{"formula": "BaGa2B2", "sg": "I4/mmm", "xc": "DFT-PBE", "unit cell volume [Å³]": 175.5, "number of atoms in the cell": 10}
{"formula": "Al2GeSiO7", "sg": "Cm", "xc": "MACE-MPA-0 (machine-learned potential)", "unit cell volume [Å³]": 237.1, "number of atoms in the cell": 22}
{"formula": "InGaSbAs", "sg": "P3m1", "xc": "DFT (LDA)", "unit cell volume [Å³]": 111.0, "number of formula units Z": 1}
{"formula": "WSiC2", "sg": "P3m1", "xc": "DFT (LDA)", "unit cell volume [Å³]": 45.30, "number of formula units Z": 1}
{"formula": "AuGaS2", "sg": "Ibam", "xc": "r²SCAN+rVV10", "unit cell volume (Z = 4) [Å³]": 343.5}
{"formula": "Sr2WMoO8", "sg": "I-4", "xc": "DFT-PBEsol", "unit cell volume [Å³]": 345.3, "number of formula units Z": 2}
{"formula": "MgCrF5", "sg": "C2/c", "xc": "r²SCAN+U", "unit cell volume (28 atoms) [Å³]": 334.0, "volume per atom [Å³]": 11.93}
{"formula": "Sc2CrNpO8", "sg": "Cmmm", "xc": "DFT-r2SCAN", "unit cell volume (Z = 2) [Å³]": 284.2}
{"formula": "HfZrGe2", "sg": "Amm2", "xc": "DFT-r2SCAN", "unit cell volume [Å³]": 147.4, "number of formula units Z": 2}
{"formula": "Mg2Y", "sg": "P6/mmm", "xc": "DFT-HSE06", "unit cell volume (3 atoms) [Å³]": 80.47}
{"formula": "AuAg3Sn4", "sg": "P2/m", "xc": "DFT-PBEsol", "unit cell volume (8 atoms) [Å³]": 179.3}
{"formula": "B20 NiSi", "xc": "DFT-r2SCAN", "unit cell volume [Å³]": 89.04, "number of formula units Z": 4}